Crystal, Space group, Case, Theory, Remark, Result, lab value
BiCuSF2, Cmcm, "(001) surface, ending in half a plane of Cu over F, from the bulk band edges", HSE06, -, surface EA 4.49 eV, -
magnesium cadmium selenide Mg12Cd4Se15, "I-43m, no. 217", -, r2SCAN, -, net magnetic moment μ 0.00 Bohr magnetons per atom, -
iron cobalt boride FeCo2B, "Pnma, no. 62", -, r2SCAN, -, B0 233 GPa, -
RbAg2IBr2, P21/m, -, r2SCAN+rVV10, -, single-crystal elastic constant C11 20.2 GPa; single-crystal elastic constant C12 12.4 GPa; single-crystal elastic constant C13 9.6 GPa; single-crystal elastic constant C22 34.0 GPa; single-crystal elastic constant C23 11.1 GPa; single-crystal elastic constant C33 16.4 GPa, -
RbLiHfS3, Cmcm, at 300 K, r2SCAN, -, 3rd-order/2nd-order force ratio in percent for thermal displacements with classical statistics 21; % of heat-carrying phonon scattering from 4ph processes 11; percentage contribution of tunneling to thermal conductivity 6, -
HfCrGa5 intermetallic, "P4/mmm, no. 123", -, r2SCAN, -, rigidity modulus 51.4 GPa; Young's modulus E 131 GPa; Poisson's coefficient ν 0.27; crystallographic density Dx 8.22 g/cm³; modulus of hydrostatic compression 96.6 GPa; universal anisotropy index (5G_V/GR + KV/KR − 6) 0.42, -
In7AlSb8, F-43m, -, r2SCAN, -, hole Fröhlich polaron binding energy 3 meV; electron Fröhlich polaron binding energy 1 meV, -
melt-quenched amorphous Co0.82Zr0.18, -, -, r2SCAN, a learned potential made the glass, harmonic heat capacity at 100 K 0.230 J g⁻¹ K⁻¹; harmonic heat capacity at 150 K 0.299 J g⁻¹ K⁻¹; harmonic heat capacity at 200 K 0.332 J g⁻¹ K⁻¹; harmonic heat capacity at 250 K 0.350 J g⁻¹ K⁻¹; harmonic heat capacity at 300 K 0.360 J g⁻¹ K⁻¹; harmonic heat capacity at 400 K 0.371 J g⁻¹ K⁻¹, -
h-gallium monotelluride, -, "silicon at the tellurium position (SiTe), 25% Si", LDA, -, calculated electronic gap between occupied and empty levels 0.000 eV, -
Sc2H2O2SeS, "Pm, no. 6", -, SevenNet-0 (machine-learned potential), -, lowest zone-center optical phonon frequency (negative if imaginary) 83.54 cm^-1, -
sodium gadolinium chloride NaGdCl4, "P-1, no. 2", -, r2SCAN+rVV10, -, root-mean-square displacement of Na along one axis at 298 K 0.164 Å; root-mean-square displacement of Gd along one axis at 298 K 0.111 Å; root-mean-square displacement of Cl along one axis at 298 K 0.143 Å, -
IrBr2Cl6, "C2/c, no. 15", -, r2SCAN+rVV10, -, shortest Ir–Cl distance 2.26 Å; shortest Br–Cl distance 2.36 Å, -
AgLaCuGa2, I-4m2, -, SOGGA11, -, calculated band gap Eg 0.00 eV, -
AgNO3, Pbca, -, r2SCAN, -, rigidity modulus 8.7 GPa; Young's modulus E 24.0 GPa; Poisson's coefficient ν 0.39; crystallographic density Dx 4.44 g/cm³; modulus of hydrostatic compression 31.7 GPa; universal anisotropy index (5G_V/GR + KV/KR − 6) 0.84, "density = 4.4 g/cm³ (298 K), bulk modulus = 28.8 GPa"
MoCoRhAl3 intermetallic, "P4/mmm, no. 123", 1 + 1 superlattice, r2SCAN, -, crystallographic density Dx 7.083 g/cm³; average nearest-neighbor distance 2.541 Å; lattice constant a 4.071 Å; lattice constant c 9.581 Å; average bond length from Rh to its 8 closest atoms 2.507 Å; average bond length from Co to its 8 closest atoms 2.507 Å, -
Mo3Ru2Cu3, R32, -, MS1, -, E_form 0.26 eV per atom, -